Simulation summary

| Crystal | Symmetry | Method | Electronic density of states at the Fermi level N(E_F) [per eV per atom] |
|---|---|---|---|
| La₅Se₅S | C2/m, no. 12 | r2SCAN+rVV10 | 0.38 |
| Ni₅CuGa₃ | P6₃/mcm, no. 193 | r2SCAN meta-GGA | 0.48 |
| KPu₂SnCl₈ | P2/m, no. 10 | r2SCAN+U | 0.43 |
| Pt₂CoGe | Fmmm, no. 69 | r2SCAN meta-GGA | 0.22 |
| BaCu₂Ga₅ | Immm, no. 71 | r2SCAN meta-GGA | 0.33 |
| EuBe13 | Fm-3c | r2SCAN meta-GGA | 0.24 |
| Ba3Pt7Au2 | R-3m | r2SCAN meta-GGA | 0.51 |
| LuNiPb | P6̄2m, no. 189 | r2SCAN meta-GGA | 0.34 |
| Y₆Rh₂Ag | Immm, no. 71 | r2SCAN meta-GGA | 0.95 |
| tetragonal tungsten bronze Sr₃Nb₅O₁₅ | - | r2SCAN meta-GGA | 0.11 |
| Sr₃Ca₅Mn₈O₂₁ | P1, no. 1 | r2SCAN+U | 0.099 |
| Sr2InAl | Amm2 | r2SCAN meta-GGA | 0.55 |
| SnSbF₆ | Fm3̄m, no. 225 | r2SCAN meta-GGA | 0.23 |
| BiSc₅Se₄ | Immm, no. 71 | r2SCAN meta-GGA | 0.58 |
| Ho₅Pt₄ | Pnma, no. 62 | r2SCAN meta-GGA | 0.64 |
| SrRhCu2 | R3m | r2SCAN meta-GGA | 0.46 |